Computed values

Task: estimate the DFT-r2SCAN result for tetragonal YInN2 [I4_1/amd].
Answer: volume of the unit cell (Z = 4) 219.7 Å³